Calculated properties

Q: What does DFT (r2SCAN) give for Nb2AuAl in I4/mmm, No. 139?
A: The nearest neighbours (Au–Al) is 2.75 Å and the nearest neighbours (Nb–Nb) is 2.75 Å.

Task: estimate the DFT (r2SCAN) result for ScPd15Zn4 in P4/mmm.
Answer: nearest neighbours (Pd–Zn) 2.72 Å, nearest neighbours (Pd–Pd) 2.73 Å and nearest neighbours (Sc–Pd) 2.76 Å

Q: What does DFT (r2SCAN) give for Zr3PbC2 MAX phase?
A: The nearest neighbours (Zr–C) is 2.27 Å and the nearest neighbours (Zr–Pb) is 3.18 Å.

Q: What does DFT (r2SCAN) give for MgCN2 in P63/mmc?
A: The nearest neighbours (C–N) is 1.22 Å and the nearest neighbours (Mg–N) is 2.20 Å.

Q: What does DFT (r2SCAN) give for CsAg3Cd4F12 in Im-3?
A: The nearest neighbours (Cd–F) is 2.23 Å, the nearest neighbours (Ag–F) is 2.39 Å and the nearest neighbours (Cs–F) is 3.07 Å.

Task: estimate the DFT (r2SCAN) result for PbBiO2Cl in Cmcm, No. 63.
Answer: nearest neighbours (Bi–O) 2.23 Å, nearest neighbours (Pb–O) 2.44 Å and nearest neighbours (Pb–Cl) 3.29 Å

Task: estimate the DFT (r2SCAN) result for SrPdPtAl2 in P4/nmm, No. 129.
Answer: nearest neighbours (Pd–Al) 2.52 Å, nearest neighbours (Pt–Al) 2.54 Å and nearest neighbours (Sr–Pd) 3.32 Å

Task: estimate the r2SCAN+rVV10 result for C34H20F4O2 in P-1, No. 2.
Answer: nearest neighbours (C–H) 1.08 Å, nearest neighbours (C–C) 1.35 Å, nearest neighbours (C–F) 1.35 Å and nearest neighbours (C–O) 1.37 Å

Task: estimate the DFT (r2SCAN) result for niobium pyrophosphate (NbP2O7) in Pca21, No. 29.
Answer: nearest neighbours (P–O) 1.50 Å and nearest neighbours (Nb–O) 1.97 Å

Q: What does DFT (r2SCAN) give for TaNb2W2 in Cmcm, No. 63?
A: The nearest neighbours (Nb–W) is 2.77 Å and the nearest neighbours (Ta–W) is 2.77 Å.

Q: What does r2SCAN+rVV10 give for ScGeTe3 in P21/m, No. 11?
A: The nearest neighbours (Ge–Te) is 2.70 Å and the nearest neighbours (Sc–Te) is 2.89 Å.

Q: What does r2SCAN+rVV10 give for AgHgAt2 in P-1?
A: The nearest neighbours (Hg–Hg) is 2.61 Å, the nearest neighbours (Hg–At) is 2.81 Å, the nearest neighbours (Ag–Ag) is 2.87 Å and the nearest neighbours (Ag–At) is 2.93 Å.

Task: estimate the r2SCAN+U result for Na2CoH2F8 in C2/m, No. 12.
Answer: nearest neighbours (H–F) 0.96 Å, nearest neighbours (Co–F) 1.77 Å and nearest neighbours (Na–F) 2.33 Å

Task: estimate the r2SCAN+rVV10 result for K3InSe3 in C2/m, No. 12.
Answer: nearest neighbours (In–Se) 2.53 Å and nearest neighbours (K–Se) 3.10 Å

Task: estimate the r2SCAN+rVV10 result for La6SiTe5 in C2/m, No. 12.
Answer: nearest neighbours (La–Si) 3.02 Å and nearest neighbours (La–Te) 3.22 Å

Q: What does r2SCAN+rVV10 give for InGeS3 in C2/m, No. 12?
A: The nearest neighbours (Ge–S) is 2.22 Å and the nearest neighbours (In–S) is 2.63 Å.

Task: estimate the DFT (r2SCAN) result for CdVO3Cl in Pnma.
Answer: nearest neighbours (V–O) 1.62 Å, nearest neighbours (Cd–O) 2.25 Å and nearest neighbours (Cd–Cl) 2.61 Å

Q: What does DFT (r2SCAN) give for Ca8Pd3Ag2 in Cmmm?
A: The nearest neighbours (Ca–Pd) is 3.03 Å and the nearest neighbours (Ca–Ag) is 3.12 Å.

Task: estimate the DFT (r2SCAN) result for Mg5Pd in P-62m, No. 189.
Answer: nearest neighbours (Mg–Mg) 2.87 Å and nearest neighbours (Mg–Pd) 2.93 Å

Task: estimate the DFT (r2SCAN) result for Sr5Ga2 in Ibam.
Answer: nearest neighbours (Sr–Ga) 3.22 Å

Task: estimate the DFT (r2SCAN) result for Ti4Mn2Ga3C3 in C2/c, No. 15.
Answer: nearest neighbours (Mn–C) 2.06 Å, nearest neighbours (Ti–C) 2.08 Å and nearest neighbours (Mn–Ga) 2.68 Å

Q: What does DFT (r2SCAN) give for La5Os2O12 in C2/m, No. 12?
A: The nearest neighbours (Os–O) is 1.98 Å and the nearest neighbours (La–O) is 2.40 Å.

Q: What does r2SCAN+rVV10 give for Ba2LaGeSe5 in Cmc21, No. 36?
A: The nearest neighbours (Ge–Se) is 2.38 Å, the nearest neighbours (La–Se) is 2.87 Å and the nearest neighbours (Ba–Se) is 3.26 Å.

Task: estimate the DFT (r2SCAN) result for CsC4O2N2H3S in C2/m, No. 12.
Answer: nearest neighbours (N–H) 1.03 Å, nearest neighbours (C–H) 1.08 Å, nearest neighbours (C–O) 1.26 Å, nearest neighbours (C–N) 1.35 Å, nearest neighbours (C–S) 1.69 Å and nearest neighbours (Cs–O) 3.12 Å

Task: estimate the r2SCAN+rVV10 result for cubic CsSrCl3 in Pm-3m.
Answer: nearest neighbours (Sr–Cl) 2.81 Å and nearest neighbours (Cs–Cl) 3.98 Å

Q: What does DFT (r2SCAN) give for Cu2Cr3AsS8 in R-3m?
A: The nearest neighbours (Cu–S) is 2.25 Å, the nearest neighbours (Cr–S) is 2.39 Å and the nearest neighbours (As–S) is 2.45 Å.

Q: What does DFT (r2SCAN) give for B2 ScMg?
A: The nearest neighbours (Sc–Mg) is 3.12 Å.

Q: What does r2SCAN+rVV10 give for C26H22Br2N2O4 in P-1?
A: The nearest neighbours (H–O) is 1.05 Å, the nearest neighbours (C–H) is 1.08 Å, the nearest neighbours (C–O) is 1.22 Å, the nearest neighbours (C–N) is 1.33 Å, the nearest neighbours (C–C) is 1.38 Å and the nearest neighbours (C–Br) is 1.90 Å.

Task: estimate the DFT (r2SCAN) result for TiW in Pmmn.
Answer: nearest neighbours (Ti–W) 2.67 Å and nearest neighbours (W–W) 2.68 Å

Task: estimate the DFT (r2SCAN) result for Ti2IrPd in P4/mmm, No. 123.
Answer: nearest neighbours (Ti–Ir) 2.73 Å and nearest neighbours (Ti–Pd) 2.73 Å

Task: estimate the DFT (r2SCAN) result for MnPt4Cu4 in I4/mmm, No. 139.
Answer: nearest neighbours (Mn–Pt) 2.58 Å and nearest neighbours (Pt–Cu) 2.64 Å

Task: estimate the DFT (r2SCAN) result for Sr2Pd6SnAs in R-3m, No. 166.
Answer: nearest neighbours (Pd–As) 2.40 Å, nearest neighbours (Pd–Sn) 2.60 Å and nearest neighbours (Sr–Pd) 3.25 Å